Computed values

Compound & Symmetry & Functional & Vibrational free energy (50 K) [meV/atom] & Vibrational free energy (100 K) [meV/atom] & Vibrational free energy (200 K) [meV/atom] & Vibrational free energy (298 K) [meV/atom] & Vibrational free energy (600 K) [meV/atom] & Vibrational free energy (1000 K) [meV/atom] \\
\hline
Al$_5$Co$_6$Si & Cmmm, no. 65 & r²SCAN & 52 & 51 & 43 & 25 & -67 & -247 \\
TmSeO$_3$Cl & Pnma, no. 62 & r²SCAN & 57 & 54 & 39 & 16 & -92 & -292 \\
Be$_2$(BO$_3$)(OH)·H$_2$O & P1, no. 1 & r2SCAN+rVV10 & 168 & 168 & 164 & 157 & 112 & 11 \\
sodium cadmium phosphate & Pnma, no. 62 & r²SCAN & 78 & 76 & 66 & 49 & -38 & -206 \\